Computed values

rVV10 predicts that C$_3$H$_5$N$_5$ [P2$_1$/c, No. 14] has a volume of the unit cell of 455.9 Å³, a number of atoms in the cell of 52 and a volume per atom of 8.767 Å³.

GFN1-xTB (tight binding) gives ordered Ga$_{0.75}$Al$_{0.25}$As [Cm, No. 8] a volume of the unit cell (16 atoms) of 396.9 Å³.

vdW-DF3-opt2 gives SnTe$_2$ [P4$_2$/nmc, No. 137] (remark: doubtful: it relaxed to a cell whose proportions differ from the given one's by over 8%) a conventional cell volume of 214.1 Å³, a number of atoms in the cell of 6 and a volume per atom of 35.68 Å³.

PBEsol predicts that chalcopyrite AgInTe$_2$ has a unit cell volume (16 atoms) of 528.1 Å³.

PBEsol gives Ag2HgGeS4 [I-42m] a unit-cell volume of 360.7 Å³, a number of formula units Z of 2 and a volume per atom of 22.54 Å³.

r2SCAN predicts that KZr3C2S2 [R-3m] has a cell volume V (hexagonal axes) of 410.4 Å³, a number of formula units Z of 3 and a volume per atom of 17.10 Å³.

r2SCAN gives C36 Laves phase NbCo$_2$ a cell volume V of 296.9 Å³ and a number of atoms in the cell of 24.

PBEsol predicts that KHS [Pmc2$_1$, No. 26] has a cell volume V of 368.1 Å³, a number of atoms in the cell of 12 and a volume per atom of 30.67 Å³.

r2SCAN predicts that Li$_2$SrThO$_4$ [Pmc2$_1$, No. 26] has a conventional cell volume (Z = 2) of 231.8 Å³.

PBEsol gives KLiZnTe$_2$ [I$\bar{4}$m2, No. 119] a unit-cell volume of 275.9 Å³ and a number of atoms in the cell of 10.

mBEEF predicts that AgSnSb$_2$ [Cmmm, No. 65] has a volume of the unit cell of 204.2 Å³ and a number of atoms in the cell of 8.

LDA gives ordered BaZr$_{0.5}$Ti$_{0.5}$O$_3$ [Fm$\bar{3}$m, No. 225] a cell volume of 532.7 Å³ and a number of atoms in the cell of 40.